Computed values

Sc4GeS3, (100) slab, thickness ~8 Å, Ce replacing the outermost Sc atoms
functional: DFT (PBEsol)
mean distance to the nearest neighbour: 2.620 Å
height between the outermost atoms: 7.593 Å
distance from a replaced site to the nearest atom of the rest of the film: 2.613 Å